Sr2Pd6B [Fm-3m] / DFT (PBEsol) / magnetic moment per formula unit 0.00 μB
B6O [R-3m] / r2SCAN meta-GGA / magnetic moment per formula unit 0.00 μB
MoCoB2 [Pnma] / r2SCAN meta-GGA / magnetic moment per formula unit 0.00 μB
HgMn6S7 [I-4m2] / MS1 (remark: another spin order may be lower) / magnetic moment per formula unit 30.00 μB